PET-OMat-S (machine-learned potential) predicts that cubic intermetallic CuAl (space group #221) has a unit cell volume of 26.36 Å³ and a number of formula units Z of 1.
HSE06+D3 predicts that BaCdPo2 (space group Pnma) has a unit cell volume (Z = 4) of 575.5 Å³.
PBEsol gives orthorhombic GaSb$_{3}$SeTe$_{5}$ (space group #44) a volume of the unit cell of 574.6 Å³, a number of atoms in the cell of 20 and a volume per atom of 28.73 Å³.
r²SCAN+rVV10 predicts that trigonal SiOSe$_{3}$ (space group #144) has a unit cell volume (15 atoms) of 402.1 Å³ and a volume per atom of 26.81 Å³.